Simulation summary

r2SCAN+rVV10 predicts that the (110) surface of CsCl-type ZrRh has a WF of 3.9 eV. r2SCAN+rVV10 predicts that the (001) surface of BaRu2Sb2 [I4/mmm] has a WF of 1.7 eV. PBEsol gives a Pb atom occupying a Bi lattice site (PbBi) (site 1 of 2) in a sheet of Bi2 In1 Sb1 Te6 (1 out of 4) (remark: doubtful) a WF of 5.0 eV. WC predicts that the (010) surface of titanium silicide TiSi [Cmmm, no. 65] (8.2 Å slab) has a WF of 3.3 eV.